| Compound | Symmetry | Functional | Result |
|---|---|---|---|
| Zr4Co3Ni intermetallic | Pmm2 | r2SCAN meta-GGA | net moment 0.33 μB/formula unit |
| CuRh2O3 | P3m1 | r²SCAN+U | total spin moment 0.00 μB/formula unit |